First-principles data

Q: What does PBEsol give for PbIn [R-3m, No. 166]?
A: The mean atomic volume is 27.8 A^3/atom.